Simulation summary

TPSS gives Nb3MoAl2B2 [P3m1] a unit cell volume of 119.1 Å³ and a number of atoms in the cell of 8.